Calculated properties

With r²SCAN+rVV10, we obtain for Ba2HTeF (space group I-4m2) a hole eff. mass (ab plane) of 0.72 mₑ.
Calculations on C12H20CuN10O6 (space group P-1) with r²SCAN+rVV10 yield an effective hole mass 25° away from the [10−1] direction of 9.3 mₑ and an effective hole mass 14° away from the [110] direction of 20 mₑ.
With DFT-r2SCAN, we obtain for ErCuW2O8 (erbium copper tungsten oxide) (space group P-1) a hole effective mass mh* at 16° from [010] of 2.4 mₑ, a mh* (7° from a*) of 3.7 mₑ and an effective mass of holes at 6° to the c-axis of 8.6 mₑ.
Calculations on InSr2SbO6 (space group C2/m) with DFT-r2SCAN yield a hole eff. mass (b direction) of 1.5 mₑ, an effective mass of holes at 2° to the c-axis of 1.9 mₑ and a mh* (2° from a*) of 3.2 mₑ.
With DFT-r2SCAN, we obtain for Sr3PtGa10O20 (strontium platinum gallium oxide) (space group C2/m) a hole effective mass along the c axis of 1.1 mₑ.
Calculations on NbRb2OCl5 (space group I4mm) with r²SCAN+rVV10 yield a hole eff. mass (ab plane) of 3.5 mₑ and a hole effective mass along the c axis of 1.4 mₑ.
With r²SCAN+rVV10, we obtain for CuNBr (space group P21/c) a hole effective mass along the c axis of 1.5 mₑ and a hole eff. mass (b direction) of 3.9 mₑ.
Calculations on Ag2InAlSe4 (space group I-4) with r²SCAN+rVV10 yield a hole eff. mass (ab plane) of 1.2 mₑ and a hole effective mass along the c axis of 0.77 mₑ.
Calculations on CaAgBiSe3 (calcium silver bismuth selenide) (space group P2_1/m) with r²SCAN+rVV10 yield a hole eff. mass (b direction) of 0.39 mₑ and a mh* along a of 4.2 mₑ.
Calculations on LiNaBrCl (space group P6_3mc) with r²SCAN+rVV10 yield a hole eff. mass (ab plane) of 3.1 mₑ and a hole effective mass along the c axis of 5.4 mₑ.
With DFT-r2SCAN, we obtain for LiTiCO7P (space group P2_1) a hole eff. mass (b direction) of 13 mₑ, an effective mass of holes at 13° to the a-axis of 25 mₑ and a hole mass 13° off the ab-plane normal of 37 mₑ.
Calculations on Sr2GeBr6 (space group P2_1/c) with r²SCAN+rVV10 yield an effective hole mass 5° away from the [10−1] direction of 1.8 mₑ, a mh* (25° from a*) of 4.2 mₑ and a hole eff. mass (b direction) of 5.0 mₑ.